Calculated properties

InBaGeH (space group P3m1) | r²SCAN | unit-cell volume: 95.80 Å³ | number of atoms in the cell: 4
Al4CuRu4Nb (space group Amm2) | r²SCAN | unit-cell volume (20 atoms): 274.9 Å³
TaHf2Ge6 (space group C222) | r²SCAN | unit cell volume: 305.6 Å³ | number of atoms in the cell: 18
Al2PAs (space group R3m) | PET-OMat-S (machine-learned potential) | unit cell volume (hexagonal axes): 266.0 Å³ | number of atoms in the cell: 12
Re2C (space group P63mc) | r²SCAN | unit cell volume (12 atoms): 138.6 Å³
Ge2Sn (space group P-3m1) | GFN1-xTB (tight binding) | volume of the conventional unit cell: 162.7 Å³ | number of atoms in the cell: 6 | volume per atom: 27.11 Å³
Mg4Bi6O13 (space group Amm2) | r²SCAN | unit cell volume (46 atoms): 711.3 Å³
Cs2HgO2 (space group I4/mmm) | GGA-PBEsol | cell volume V: 277.7 Å³ | number of atoms in the cell: 10
Mo3V4Ta (space group P4/mmm) | SCAN | unit-cell volume (8 atoms): 115.7 Å³ | volume per atom: 14.46 Å³
Sr5N2SeS (space group Cm) | SG4 | volume of the unit cell (Z = 2): 453.4 Å³
PbLu3V4O16 (space group Amm2) | r²SCAN | volume of the unit cell: 1253 Å³ | number of formula units Z: 4
1T-HfSe2 (space group P-3m1) | optB88-vdW | conventional cell volume (3 atoms): 76.86 Å³
HfAu2Al (space group Fm-3m) | r²SCAN | unit-cell volume (16 atoms): 284.0 Å³ | volume per atom: 17.75 Å³
W3Ti5 (space group P4/mmm) | GGA-PBEsol | cell volume (8 atoms): 127.5 Å³
ScSbSeTe2 (space group R3m) | PBE+D3(BJ) | unit cell volume (hexagonal axes): 416.1 Å³ | number of atoms in the cell: 15
half-Heusler titanium nickel tin | PET-OMAD-S (machine-learned potential) | conventional cell volume: 202.2 Å³ | number of atoms in the cell: 12
NbLi5O5 (space group C2/m) | vdW-DF-cx | cell volume V (Z = 2): 218.2 Å³
Zn2SeTe (space group Cm) | PBE+D3(BJ) | unit cell volume: 411.1 Å³ | number of atoms in the cell: 16
Ag3AsSe3 (space group R3c) | GGA-PBEsol | unit-cell volume (hexagonal axes): 934.1 Å³ | number of formula units Z: 6 | volume per atom: 22.24 Å³
Rb2SnBr5Cl (space group I4mm) | GGA-PBE | volume of the conventional unit cell: 652.0 Å³ | number of atoms in the cell: 18
InZn3 (space group Pmm2) | GGA-PBEsol | unit cell volume: 68.40 Å³ | number of formula units Z: 1
Li3As (space group P63/mmc) | BEEF-vdW | cell volume: 127.2 Å³ | number of formula units Z: 2
TiNbGe (space group Ima2) | r2SCAN+D3(BJ) | unit cell volume: 195.1 Å³ | number of atoms in the cell: 12 | volume per atom: 16.26 Å³
TiSi4C5 (space group R3m) | LDA | unit-cell volume (hexagonal axes, 30 atoms): 320.2 Å³ | volume per atom: 10.67 Å³
GaLi2 (space group P-62m) | r²SCAN (remark: doubtful) | unit cell volume (9 atoms): 141.5 Å³ | volume per atom: 15.72 Å³
PbSnGe2Se2S2 (space group P1) | GGA-PBEsol | volume of the unit cell (8 atoms): 190.3 Å³
Ca3Pt2Al2 (space group Pbcm) | r²SCAN | unit cell volume (28 atoms): 642.6 Å³ | volume per atom: 22.95 Å³
zinc blende gallium nitride | r²SCAN | volume of the conventional unit cell: 93.51 Å³ | number of atoms in the cell: 8 | volume per atom: 11.69 Å³
CsLaSnI6 (space group P312) | r2SCAN+rVV10 | unit cell volume: 458.5 Å³ | number of atoms in the cell: 9
Ir5Th2Na2Si5 (space group P4/mmm) | r2SCAN+rVV10 | cell volume (Z = 4): 1068 Å³ | volume per atom: 19.08 Å³
Ca2Li2HfSe5 (space group C2/m) | MACE-MPA-0+D3(BJ) (machine-learned potential) | cell volume V (20 atoms): 437.4 Å³
In2Sr2O5 (space group C2/m) | r2SCAN+D3(BJ)-ATM | unit cell volume (18 atoms): 264.6 Å³